Simulation summary

compound  symmetry  theory  remark  result
orthorhombic Au₃Cu₂Ge  No. 65  BEEF-vdW  -  conventional cell volume (Z = 2) 199.2 Å³
NbVRu2  P4/mmm  DFT-LDA  -  conventional cell volume (Z = 1) 56.81 Å³
Cs2H2SSe  P1  rMS-RPBEl  doubtful  conventional cell volume (6 atoms) 230.9 Å³; volume per atom 38.48 Å³
orthorhombic CoAgCl₃  No. 36  r2SCAN+D3(BJ)  not the ground state  conventional cell volume (Z = 4) 470.8 Å³
hexagonal NiCoRu₂  No. 187  GGA-PBEsol  -  conventional cell volume (Z = 1) 47.76 Å³
tetragonal HgLi₂Cl₄  No. 111  r2SCAN+rVV10  -  conventional cell volume (7 atoms) 166.6 Å³; volume per atom 23.80 Å³
C49 HfSi₂  No. 63  HSE12  -  conventional cell volume (Z = 4) 193.8 Å³
trigonal Al₂In₄N₅P  No. 156  vdW-DF3-opt2  -  conventional cell volume 182.7 Å³; number of atoms in the cell 12